Within r²SCAN+U, Na2NpO6Sr3 [C2/m] is found to have a magnetisation of 0.19 T.